DFT results

CdPb4Se2Te3 (R3m); GFN1-xTB (tight binding); lowest optical phonon at the zone centre (negative if imaginary) 40.30 cm⁻¹
GaNb4Te8 (R3m); r²SCAN+rVV10 shifted to the HSE06 gap; refractive index at long wavelengths 4.12; electronic permittivity 16.9; refractive index at 589 nm 3.36; birefringence at long wavelengths 0.100; birefringence at 589 nm 0.110; onset of direct absorption at 1 per μm 0.90 eV